{"formula": "ordered AuMg0.5Zn0.5", "sg": "P4/mmm, No. 123", "case": "using the Au2AgZn cell parameters", "xc": "GAM", "density of states within about 0.2 eV of the Fermi level [states/eV per atom]": 0.268, "mean Fermi velocity [10⁵ m/s]": 10.62}
{"formula": "Sn2ZrS3Te3", "sg": "P3m1", "xc": "SG4", "density of states within about 0.2 eV of the Fermi level [states/eV per atom]": 0.267}
{"formula": "W3N", "sg": "P6322, No. 182", "case": "using the Ti3N cell parameters", "xc": "PBEsol", "density of states within about 0.2 eV of the Fermi level [states/eV per atom]": 0.533}
{"formula": "Y2Co2RhPb", "sg": "C2/m, No. 12", "xc": "vdW-DF-cx", "density of states within about 0.2 eV of the Fermi level [states/eV per atom]": 0.996, "spin polarisation near the Fermi level [%]": -33.85, "largest spin moment on one atom [μB]": 0.412}
{"formula": "PtTe2", "sg": "Pnnm", "xc": "optPBE-vdW", "density of states within about 0.2 eV of the Fermi level [states/eV per atom]": 0.689}
{"formula": "VAu", "sg": "P4/mmm, No. 123", "xc": "r²SCAN+SOC", "remark": "not the ground state; doubtful", "density of states within about 0.2 eV of the Fermi level [states/eV per atom]": 1.210, "mean Fermi velocity [10⁵ m/s]": 3.487}
{"formula": "Nb5Mn", "sg": "P4/mmm, No. 123", "case": "-1% uniaxial strain parallel to [100]", "xc": "MS-B86bl", "density of states within about 0.2 eV of the Fermi level [states/eV per atom]": 0.935}
{"formula": "TiNi5Cu2", "sg": "I4/mmm", "case": "+0.8% biaxial strain in the (001) plane", "xc": "PBEsol", "remark": "doubtful: the average over energy may be far from the value at the Fermi level itself, and can even change the other way", "density of states within about 0.2 eV of the Fermi level [states/eV per atom]": 0.685}